1. CaLa4Y15 (#123): r²SCAN unit cell volume 699.4 Å³, number of atoms in the cell 20, volume per atom 34.97 Å³
2. Hf2V3W4 (Immm): GGA-PBEsol cell volume 284.3 Å³, number of atoms in the cell 18
3. ScInGa2O6 (#164): GGA-PBEsol unit cell volume 112.8 Å³, number of formula units Z 1
4. Mg3CuAg4 (#21): DFT-LDA unit-cell volume (Z = 2) 255.6 Å³
5. WCo3Al2 (#123): DFT-LDA cell volume V (6 atoms) 68.49 Å³
6. Pb3Cd2SeTe4 (#166): r²SCAN volume of the conventional unit cell (hexagonal axes) 928.6 Å³, number of atoms in the cell 30, volume per atom 30.95 Å³
7. RbAl7O2N6 (#62): r2SCAN+rVV10 unit-cell volume (Z = 4) 729.6 Å³
8. LiTi3O6 (#8): GGA-PBEsol unit-cell volume (Z = 2) 203.4 Å³
9. Ti2V3Cu (R-3m): GGA-PBEsol volume of the unit cell (hexagonal axes, 18 atoms) 252.1 Å³, volume per atom 14.01 Å³
10. LiBiSe2 (#166): MACE-MPA-0 (machine-learned potential) volume of the unit cell (hexagonal axes, Z = 3) 294.7 Å³, volume per atom 24.56 Å³
11. Mn3O5(OH) (#8): r2SCAN+U+rVV10 cell volume 183.2 Å³, number of atoms in the cell 20, volume per atom 9.160 Å³
12. KNaV2O6 (#148): r²SCAN cell volume (hexagonal axes) 746.4 Å³, number of formula units Z 6, volume per atom 12.44 Å³
13. ZrS2 (Cmc21): r2SCAN+D3(BJ) conventional cell volume 276.2 Å³, number of formula units Z 4, volume per atom 23.01 Å³
14. Ta3Se3S (Cm): MACE-MPA-0 (machine-learned potential) volume of the conventional unit cell 267.1 Å³, number of formula units Z 2
15. GeAl2SnO6 (R3): GGA-PBE unit cell volume (hexagonal axes) 320.7 Å³, number of formula units Z 3, volume per atom 10.69 Å³
16. orthorhombic iron disilicide: GGA-PBEsol unit cell volume 584.2 Å³, number of atoms in the cell 48
17. MoS2 (R-3m): r2SCAN+rVV10 unit cell volume (hexagonal axes) 176.1 Å³, number of atoms in the cell 9
18. pyrite-type ZnSe2 (Pa-3): r2SCAN+rVV10 unit cell volume 247.0 Å³, number of formula units Z 4
19. GaGe2Sb (#122): DFT-LDA conventional cell volume (16 atoms) 400.9 Å³
20. Tl3ErSc2Te6 (#12): r2SCAN+rVV10 unit cell volume 765.4 Å³, number of atoms in the cell 24
21. BaInP (P4/nmm): PET-OMAD-S (machine-learned potential) cell volume V (6 atoms) 192.2 Å³
22. ZnMoO4 (C2/c): rVV10 unit cell volume (24 atoms) 295.6 Å³
23. TaSF2 (#123): PET-MAD-S 1.6 (machine-learned potential) conventional cell volume 77.29 Å³, number of atoms in the cell 4, volume per atom 19.32 Å³
24. Co7Pt (#225): r²SCAN cell volume V 370.2 Å³, number of atoms in the cell 32, volume per atom 11.57 Å³